| formula | functional | theoretical energy gap of the bottom layer [eV] | theoretical energy gap of the top layer [eV] |
|---|---|---|---|
| WSTe/PdS$_2$ vdW heterojunction | HSE06 with r2SCAN's spin-orbit shift | 2.214 | 1.649 |